DFT results

Crystal	Space group	Case	Method	Remark	Result
Ba3Hf2O7	I4/mmm	Nb on Hf's site	r²SCAN with HSE06 band edges	further charges may be stable	PL band width W(300 K) for hole capture by the 0 state 0.66 eV
Au4HfZn5	P4/mmm, #123	-	r²SCAN	-	real part of the dielectric function at 633 nm -12; imaginary dielectric function ε2(633 nm) 14
clinopyroxene Ge2MnNaO6	-	-	r²SCAN+U	without LO-TO splitting	maximum zone-center phonon frequency (no LO-TO splitting) 905 cm-1
As2CsCu3K2	R-3m, #166	-	r²SCAN+rVV10	-	band gap pressure coefficient -111 meV/GPa; computed change in band gap per unit volumetric strain 3.20 eV; computed V(∂Eg^dir/∂V) 3.20 eV; B 28.8 GPa